{"formula": "ordered Ge0.4Sn0.6", "sg": "#160", "xc": "PBEsol", "lowest optical phonon at the zone centre (negative if imaginary) [cm⁻¹]": 28.55}
{"formula": "L10 NiFe", "case": "(110) plane strained biaxially by +0.5%", "xc": "PBEsol", "lowest optical phonon at the zone centre (negative if imaginary) [cm⁻¹]": 209.1}
{"formula": "YMnPb", "sg": "#194", "xc": "PBEsol", "lowest optical phonon at the zone centre (negative if imaginary) [cm⁻¹]": 54.80}
{"formula": "Ta5Mo2", "sg": "#139", "xc": "PBEsol", "lowest optical phonon at the zone centre (negative if imaginary) [cm⁻¹]": 50.29}